At the r²SCAN+rVV10 level, Cs2BeSiO4 (C2) shows a volume of the conventional unit cell (Z = 2) of 284.2 Å³.